First-principles data

Task: estimate the HSE06 result for TiV2S4Se2 (P-3m1) (remark: doubtful: it includes the strain energy of another functional's geometry).
Answer: formation energy from the elements -1.1 eV/atom

Task: estimate the r2SCAN+rVV10 result for K3TlCe2Se6 (C2/m).
Answer: mean net atomic charge of K from Bader analysis 0.80 e, mean net atomic charge of Tl from Bader analysis 0.50 e, mean net atomic charge of Ce from Bader analysis 1.86 e and mean net atomic charge of Se from Bader analysis -1.10 e

Q: What does r2SCAN give for ZrTi3Ir4 (No. 123)?
A: The bulk modulus B is 226 GPa.

Task: estimate the r2SCAN result for RbV5S8 (No. 8).
Answer: magnetic polarization J 0.090 T

Task: estimate the r2SCAN result for Ba3P4O13 (No. 2) (300 K).
Answer: κL,b 0.81 W m-1 K-1

Task: estimate the r2SCAN result for Cs2Al2O(AsO4)2 (No. 2) (300 K).
Answer: median group velocity of heat-carrying phonons 1.9 km s⁻¹ and median heat-carrier lifetime 3.1 ps

Q: What does r2SCAN shifted to the HSE06 gap + SOC give for RbBiZnS3 (P21/m)?
A: The refractive index in the long-wavelength limit is 2.49, the high-frequency dielectric constant is 6.20, the refractive index at a wavelength of 589 nm is 2.85, the static electronic birefringence is 0.296, the Δn(589 nm) is 0.569 and the direct absorption onset at α = 1 μm⁻¹ is 2.26 eV.

Task: estimate the r2SCAN result for V3Sb2 (No. 12).
Answer: elastic stiffness constant C46 -0.2 GPa

Q: What does r2SCAN+rVV10 give for a-In8S36Se56 (remark: a learned potential made the glass; this method failed its lab check; its conductivities tend to be low)?
A: The thermal conductivity (Allen-Feldman, 600 K) is 0.131 W m-1 K-1.

Q: What does r2SCAN+rVV10 give for Y3InN (No. 221)?
A: The density of states N(E) averaged over approximately EF ± 0.2 eV is 0.390 states/eV per atom.

Task: estimate the r2SCAN result for monoclinic RbH2PO4 (No. 14).
Answer: shear modulus μ 10.8 GPa, Young's modulus 28.6 GPa, Poisson coefficient 0.32, mass per unit volume 2.85 g/cc, bulk modulus −V(∂P/∂V) 24.6 GPa and universal anisotropy index (5G_V/GR + KV/KR − 6) 1.6
When RbH2PO4 (tetragonal, I-42d) is measured, the density is 2.8 g/cm³ (single crystal, 298 K).

Task: estimate the r2SCAN + SOC result for valence-band holes in PrOI (No. 129).
Answer: thermoelectric power (TEP) at 600 K with doping of 1e+18 per cubic centimetre 675 μV/K, thermoelectric power (TEP) at 600 K with doping of 1e+19 per cubic centimetre 478 μV/K, thermoelectric power (TEP) at 600 K with doping of 1e+20 per cubic centimetre 285 μV/K and thermoelectric power (TEP) at 600 K with doping of 1e+21 per cubic centimetre 114 μV/K